First-principles data

Crystal  Space group  Method  Remark  Result
Y<sub>2</sub>(CO<sub>3</sub>)<sub>2</sub>(SO<sub>4</sub>)  P2<sub>1</sub>2<sub>1</sub>2, #18  r²SCAN  -  net moment 0.00 μB/formula unit
2H-CuScO<sub>2</sub>  P6<sub>3</sub>/mmc, #194  r²SCAN  -  total magnetic moment per formula unit 0.00 μB
CoNi<sub>2</sub>Ag  R-3m, #166  GGA-PBEsol  another spin order may be lower  net magnetic moment 2.94 μB/formula unit
Na<sub>2</sub>TiTeO<sub>6</sub>  R3, #146  r2SCAN+rVV10  -  total magnetic moment 0.00 μB per formula unit